Computed values

[r2SCAN meta-GGA] CsSbOF4 [Imma]: ΔHf = -2.6 eV atom⁻¹
[DFT (PBEsol)] Pd4AgCdP [P4/mmm]: ΔHf = -0.5 eV atom⁻¹
[r2SCAN+rVV10] Rb2NaTlCl4 [R-3m]: ΔHf = -1.9 eV atom⁻¹
[HSE06 hybrid DFT] AgMoF8 [I-4m2]: ΔHf = -2.0 eV atom⁻¹
[r2SCAN meta-GGA] Ga4Al2O9 [C2/m]: ΔHf = -2.5 eV atom⁻¹
[r2SCAN+rVV10] SrHgSn [P6_3mc]: ΔHf = -0.7 eV atom⁻¹
[DFT (PBE)] Li4Si [R-3m]: ΔHf = -0.2 eV atom⁻¹
[MACE-MPA-0 (machine-learned potential)] cristobalite-type boron arsenate [I-4]: ΔHf = -1.8 eV atom⁻¹
[r2SCAN meta-GGA] CsAcAu2Hg2 [P-3m1]: ΔHf = -0.6 eV atom⁻¹
[HSE06 hybrid DFT] lithium cyanamide (Li2CN2) [I4/mmm]: ΔHf = -0.7 eV atom⁻¹
[r2SCAN+rVV10] Pb4Hg3Br10 [I422]: ΔHf = -0.8 eV atom⁻¹
[r2SCAN+U] VP2O7 [P2_1]: ΔHf = -2.4 eV atom⁻¹
[DFT (PBEsol)] LiYCu2P2 [P-3m1]: ΔHf = -0.9 eV atom⁻¹
[r2SCAN meta-GGA] TiSiO4 [F-43m]: ΔHf = -3.1 eV atom⁻¹
[HSEsol] CdGaAlS4 [P3m1]: ΔHf = -0.9 eV atom⁻¹
[rev-vdW-DF2] GeBrCl [Cmc2_1]: ΔHf = -0.7 eV atom⁻¹
[DFT-LDA] In5Sb4Bi [I-4m2]: ΔHf = -0.1 eV atom⁻¹
[r2SCAN+rVV10] BaMo3As3 [P63/m]: ΔHf = -0.6 eV atom⁻¹
[r2SCAN meta-GGA] CaPdF4 [I41/a]: ΔHf = -2.7 eV atom⁻¹
[r2SCAN meta-GGA] VFe2Ru [P4mm]: ΔHf = -0.2 eV atom⁻¹
[r2SCAN meta-GGA] EuThF6 [P-6m2]: ΔHf = -4.3 eV atom⁻¹
[r2SCAN meta-GGA] K2TiWO6 [R3m]: ΔHf = -2.6 eV atom⁻¹
[MS2] Li3Sb [Fm-3m] (remark: doubtful: it includes the strain energy of another functional's geometry): ΔHf = -0.7 eV atom⁻¹
[DFT (PBE)] 4H-zinc sulfide, initialized in the P63mc phase: ΔHf = -0.8 eV atom⁻¹; vs observed: ZnS (F-43m): formation enthalpy -205.98 kJ/mol (298 K, more stable of two crystalline forms)